Task: estimate the r2SCAN result for SrCaF4 in I41/amd, #141.
Answer: volume of the unit cell 354.6 Å³ and number of formula units Z 4

Task: estimate the PBE result for ScIn2AlN4 in Pmm2, #25.
Answer: cell volume 92.67 Å³ and number of formula units Z 1

Task: estimate the r2SCAN result for YW2Si2C in P4/mmm, #123.
Answer: cell volume V 93.54 Å³, number of atoms in the cell 6 and volume per atom 15.59 Å³

Q: What does PBEsol give for NiSe in P42/mmc?
A: The volume of the unit cell is 72.89 Å³ and the number of formula units Z is 2.

Q: What does r2SCAN give for Bi2O2(SO4) in C2/c, #15?
A: The cell volume (36 atoms) is 472.3 Å³.

Q: What does PBEsol give for Cd2HgZnS4 in Pm?
A: The conventional cell volume is 187.8 Å³ and the number of formula units Z is 1.

Task: estimate the r2SCAN result for monoclinic AgCNS.
Answer: cell volume V 570.3 Å³, number of formula units Z 8 and volume per atom 17.82 Å³

Q: What does SevenNet-l3i5 (machine-learned potential) give for CrMnPt4Al2 in P4/mmm, #123 (remark: not the ground state)?
A: The unit cell volume (8 atoms) is 117.6 Å³.

Q: What does r2SCANh give for Y16Zn7PdS32 in P-43m, #215?
A: The volume of the unit cell is 1324 Å³, the number of atoms in the cell is 56 and the volume per atom is 23.65 Å³.

Q: What does SevenNet-l3i5 (machine-learned potential) give for CaSrSn2Se6 in Imm2?
A: The unit-cell volume is 566.6 Å³ and the number of atoms in the cell is 20.

Task: estimate the PBEsol result for Pt4Pd3Si in I4/mmm, #139.
Answer: conventional cell volume 231.3 Å³ and number of formula units Z 2

Task: estimate the PBEsol result for Pb2Cd2SSe3 in Cm.
Answer: conventional cell volume 390.9 Å³ and number of atoms in the cell 16

Q: What does HISS give for Ca2CdPt4Ge3 in P-4m2?
A: The cell volume V is 193.5 Å³ and the number of formula units Z is 1.

Q: What does r2SCAN give for Ca3Hf2Ge in Pmmn, #59?
A: The volume of the unit cell is 1460 Å³ and the number of formula units Z is 8.

Task: estimate the r2SCAN result for Ag3Al5 in Pmmm, #47.
Answer: cell volume V 132.3 Å³, number of atoms in the cell 8 and volume per atom 16.54 Å³

Q: What does vdW-DF-C09 give for LaFe5 in P6/mmm?
A: The cell volume is 85.76 Å³ and the number of formula units Z is 1.

Task: estimate the Stillinger-Weber (force field) result for CdHg3S4 in Cm, #8.
Answer: unit cell volume 400.9 Å³ and number of formula units Z 2

Q: What does PBEsol give for WRh3Al2 in P4/mmm, #123?
A: The volume of the unit cell is 81.16 Å³, the number of formula units Z is 1 and the volume per atom is 13.53 Å³.

Q: What does Stillinger-Weber (force field) give for CdZn4S2Se3 in Imm2?
A: The cell volume is 452.5 Å³ and the number of formula units Z is 2.

Task: estimate the rigid-ion Morse (force field) result for Mg2TiSiO6 in Cm.
Answer: unit cell volume 219.9 Å³, number of formula units Z 2 and volume per atom 10.99 Å³

Q: What does r2SCAN give for HgInSbS in Cm, #8?
A: The unit cell volume (8 atoms) is 247.9 Å³.

Q: What does PBEsol give for AgInCl2 in R-3m, #166?
A: The unit cell volume (hexagonal axes) is 294.1 Å³ and the number of atoms in the cell is 12.

Task: estimate the r2SCAN+D4 result for SbF5 in P-1, #2.
Answer: unit cell volume (Z = 2) 168.2 Å³

Task: estimate the r2SCAN result for Pb3HfTiMnO9 in P3m1, #156.
Answer: unit-cell volume 186.8 Å³ and number of formula units Z 1

Task: estimate the r2SCAN result for Mn5FeCo6 in Cmmm.
Answer: unit-cell volume 275.0 Å³, number of formula units Z 2 and volume per atom 11.46 Å³

Q: What does HSE06 give for VRuTe3 in R-3 (remark: doubtful)?
A: The unit cell volume (hexagonal axes) is 708.7 Å³, the number of atoms in the cell is 30 and the volume per atom is 23.62 Å³.

Q: What does r2SCAN give for Sr3Si2P4 in C2/c, #15?
A: The unit cell volume (36 atoms) is 905.2 Å³.

Q: What does SCAN give for CoTa2 in Fm-3m, #225?
A: The unit-cell volume (Z = 4) is 202.2 Å³.

Task: estimate the PBEsol result for V6Sn2O in P-3m1.
Answer: unit cell volume (Z = 1) 123.3 Å³

Q: What does PBEsol give for MnPt4Cd3 in Pmmm, #47?
A: The conventional cell volume is 128.7 Å³ and the number of formula units Z is 1.

Q: What does r2SCAN give for Zr5Al3N in P63/mcm, #193?
A: The volume of the conventional unit cell is 330.7 Å³ and the number of atoms in the cell is 18.

Q: What does r2SCAN+rVV10 give for K2Cu2ClF5 in P4/mbm?
A: The unit-cell volume (Z = 2) is 294.2 Å³.